Calculated properties

With r2SCAN with HSE06 band edges, we obtain for a Pm-for-Mg substitution in geikielite (MgO3Ti) in R-3, #148 (in the growth that favours it most) (remark: further charges may be stable) a formation energy in the +1 charge state with the Fermi level at the valence band maximum of -2.87 eV and a formation energy in the 0 charge state with the Fermi level at the valence band maximum of 1.34 eV.
Calculations on an O-for-P substitution in luzonite-type Ga3InP4 (in the growth that favours it most) with r2SCAN with HSE06 band edges yield a formation energy in the +1 charge state with the Fermi level at the valence band maximum of 1.00 eV, a formation energy in the 0 charge state with the Fermi level at the valence band maximum of 2.34 eV and a formation energy in the -1 charge state with the Fermi level at the valence band maximum of 3.21 eV.
With r2SCAN with HSE06 band edges, we obtain for antisite Al on the Si sublattice in Al4O8Si in C2/m, #12 (in the growth that favours it most) (remark: further charges may be stable) a formation energy in the -1 charge state with the Fermi level at the valence band maximum of 2.14 eV.
Calculations on antisite Bi on the S sublattice in Bi2OS2 in P4/nmm, #129 (site 2c at 0.25 0.25 0.39, in the growth that favours it most) with r2SCAN+rVV10 with HSE06 band edges (remark: further charges may be stable) yield a formation energy in the 0 charge state with the Fermi level at the valence band maximum of 2.11 eV and a formation energy in the -1 charge state with the Fermi level at the valence band maximum of 2.77 eV.
Calculations on antisite Al on the N sublattice in beta-Al2Ca3N4 (site 8f at 0.12 0.32 0.02, in the growth that favours it most) with r2SCAN with HSE06 band edges yield a formation energy in the +4 charge state with the Fermi level at the valence band maximum of -0.68 eV, a formation energy in the +1 charge state with the Fermi level at the valence band maximum of 4.54 eV, a formation energy in the 0 charge state with the Fermi level at the valence band maximum of 6.31 eV, a formation energy in the -1 charge state with the Fermi level at the valence band maximum of 8.81 eV and a formation energy in the -2 charge state with the Fermi level at the valence band maximum of 11.98 eV.
With r2SCAN with HSE06 band edges, we obtain for a Fe-for-Ga substitution in tetragonal double perovskite GaO6SbSr2 (in the growth that favours it most) a formation energy in the -1 charge state with the Fermi level at the valence band maximum of 3.84 eV.
Calculations on a Sb-for-C substitution in 4H-CSi (site 2b at 1/3 2/3 0.44, in the growth that favours it most) with r2SCAN with HSE06 band edges (remark: further charges may be stable) yield a formation energy in the +1 charge state with the Fermi level at the valence band maximum of 4.98 eV and a formation energy in the 0 charge state with the Fermi level at the valence band maximum of 8.02 eV.
Calculations on Mg vacancy in Mg2HgZnS4 in I-42m (in the growth that favours it most) with r2SCAN with HSE06 band edges (remark: further charges may be stable) yield a formation energy in the -2 charge state with the Fermi level at the valence band maximum of 4.98 eV.
With r2SCAN with HSE06 band edges, we obtain for a S interstitial in BiCuPtS3 in P212121, #19 (in the growth that favours it most) (remark: further charges may be stable) a formation energy in the 0 charge state with the Fermi level at the valence band maximum of 1.81 eV and a formation energy in the -2 charge state with the Fermi level at the valence band maximum of 4.62 eV.
With r2SCAN+rVV10 with HSE06 band edges, we obtain for a N-for-Te substitution in Se2TeZn3 in Cc, #9 (in the growth that favours it most) a formation energy in the 0 charge state with the Fermi level at the valence band maximum of 2.75 eV and a formation energy in the -1 charge state with the Fermi level at the valence band maximum of 2.80 eV.
Calculations on a Ga-site vacancy in GaMgO4Sc in Imma, #74 (in the growth that favours it most) with r2SCAN with HSE06 band edges yield a formation energy in the +3 charge state with the Fermi level at the valence band maximum of 2.88 eV, a formation energy in the +1 charge state with the Fermi level at the valence band maximum of 4.36 eV, a formation energy in the -2 charge state with the Fermi level at the valence band maximum of 9.27 eV and a formation energy in the -3 charge state with the Fermi level at the valence band maximum of 11.90 eV.
With r2SCAN with HSE06 band edges, we obtain for Ag vacancy in Ag2CdZn3Ga2S8 in P1 (site 1a at 0 0 0, in the growth that favours it most) (remark: further charges may be stable) a formation energy in the +1 charge state with the Fermi level at the valence band maximum of 1.48 eV, a formation energy in the 0 charge state with the Fermi level at the valence band maximum of 1.28 eV and a formation energy in the -1 charge state with the Fermi level at the valence band maximum of 1.58 eV.
Calculations on an O-site vacancy in B6Ba2MgO12 in R-3, #148 (site 18f at 0.05 0.22 0.41, in the growth that favours it most) with r2SCAN with HSE06 band edges yield a formation energy in the +2 charge state with the Fermi level at the valence band maximum of -4.50 eV, a formation energy in the 0 charge state with the Fermi level at the valence band maximum of 1.60 eV, a formation energy in the -1 charge state with the Fermi level at the valence band maximum of 7.41 eV and a formation energy in the -2 charge state with the Fermi level at the valence band maximum of 13.87 eV.
With r2SCAN+rVV10 with HSE06 band edges, we obtain for Li on Cd's site in CdSiSb2 in I-42d (in the growth that favours it most) a formation energy in the 0 charge state with the Fermi level at the valence band maximum of 0.84 eV and a formation energy in the -1 charge state with the Fermi level at the valence band maximum of 0.85 eV.
With r2SCAN+rVV10 with HSE06 band edges, we obtain for a Se-for-P substitution in P8Sr5 in C2/m, #12 (site 4i at 0.29 0 0.74, in the growth that favours it most) a formation energy in the +1 charge state with the Fermi level at the valence band maximum of 0.21 eV and a formation energy in the -1 charge state with the Fermi level at the valence band maximum of 2.57 eV.
With r2SCAN with HSE06 band edges, we obtain for a K-site vacancy in H4K2Mg in I4/mmm, #139 (in equilibrium with the phases into which the crystal would decompose) a formation energy in the -1 charge state with the Fermi level at the valence band maximum of 4.20 eV.